Formula; Space group; Case; Method; Result
HfCo₇; P4/mmm, no. 123; -; DFT (r2SCAN); "absorption cross section per unit volume of a small sphere in water from 400 to 700 nm 12 μm²/μm³; absorption cross section per unit volume of a small sphere in water from 700 to 1350 nm 3.7 μm²/μm³"
Y2Ni3PtSi4; P-4m2; -; DFT (r2SCAN); Pt atomic magnetic moment μ(Pt) 0.12 μB
LiNiPO4; Cmcm; at 300 K; r2SCAN+U; "phononic part of the thermal conductivity for heat flow along the crystallographic a axis 9.2 W/m-K; LTC along the b-axis 9.3 W/m-K; c-axis phonon thermal conductivity kph 9.7 W/m-K"
ordered TaGe₀.₂₅Si₁.₇₅; P4mm, no. 99; -; MS-PBEl; calculated bandgap 0.00 eV
KS; P6₃/mmc, no. 194; -; DFT (r2SCAN); min. optical phonon freq. at Γ (imag. as negative) 59.06 cm-1
Sr₂SbAs₂; P4/mbm, no. 127; -; r2SCAN+rVV10; "VLT (10 nm film) 33 %; width of the hyperbolic region 0.00 eV; average interband ε₂ between 800 and 2500 nm 29"
NbWMn₄; P3̄m1, no. 164; -; DFT (r2SCAN); V/N 14.0 Å3/atom
Au₃Pd₂; Immm, no. 71; -; DFT (r2SCAN); E_form -0.11 eV atom⁻¹